| Crystal | Symmetry | Method | Remark | Formation enthalpy [eV/atom] |
|---|---|---|---|---|
| ordered In₀.₅Ga₀.₅Bi | Amm2 | r2SCAN | doubtful: it includes the strain energy of another functional's geometry | -0.04 |